| Crystal | Space group | Method | Remark | Weiss temperature [K] | experiment |
|---|---|---|---|---|---|
| Fe2(PO4)Cl | C2/c | r2SCAN+U | - | -52 | Fe2(PO4)Cl (phase not stated): Curie-Weiss temperature = -29 K (Curie-Weiss fit, 9-78 K, magnetic susceptibility) |
| Mn3SiS2F6 | C2 | r2SCAN+U | - | -266 | - |
| C₄H₆CoO₆ | P2₁/c | r2SCAN+U+rVV10 | - | -26 | - |
| F₆FeTi | P-1 | r2SCAN+U | - | -6.6 | - |
| NbSbV₂ | Ama2 | r²SCAN | With all its spins parallel, the crystal lies 1.7 meV per spin above this order in r2SCAN, which is far less than in the model. So its spins don't follow the model, and none of these values can be relied on | -25 | - |
| La3MgIn3 | C2/m | r²SCAN | - | 30 | - |
| NiSbF | Pmmn | r²SCAN | - | 64 | - |
| A15 PtTi₃ | - | r²SCAN | - | 100 | - |
| MoCr5Si2 | P-4m2 | r²SCAN | With all its spins parallel, the crystal lies 30 meV per spin above this order in r2SCAN, which is far less than in the model. So its spins don't follow the model, and none of these values can be relied on | -1350 | - |
| O₆RhSr₂Zn | P2₁/c | r²SCAN | - | -157 | - |
| Cr₆RuSi | Pm-3 | r²SCAN | With all its spins parallel, the crystal lies 59 meV per spin above this order in r2SCAN, which is far less than in the model. So its spins don't follow the model, and none of these values can be relied on | -3170 | - |
| Cr₂O₄Sr | Pmmn | r²SCAN | - | -246 | - |
| CsCo2ScCl8 | C2/m | r2SCAN+U+rVV10 | - | -3.3 | - |
| Fr2AgMoCl6 | Fm-3m | r2SCAN+U+rVV10 | - | -15 | - |
| O₄OsRb₄ | I4/m | r²SCAN | - | -18 | - |
| CoCr₂Ir | P4/mmm | r²SCAN | - | -2320 | - |
| TlCoZrSe3 | P21/m | r²SCAN | - | -273 | - |
| KNiPO4 | R-3 | r2SCAN+U | - | -21 | - |
| AlGd₃S₆ | Cmc2₁ | r²SCAN | - | -6.2 | - |
| C₁₈H₂₈MnN₆O₂S₂ | P-1 | r2SCAN+rVV10 | - | -1.3 | - |
| CaLaCrTaO6 | Pc | r2SCAN+U | - | -35 | - |
| MgO₆Si₂V | C2/c | r2SCAN+U | - | -2.3 | - |
| La₃Mn₂O₁₄Sb₃ | R-3m | r2SCAN+U | - | -5.8 | - |
| Cs4CaNi3F12 | R-3m | r2SCAN+U | - | 13 | - |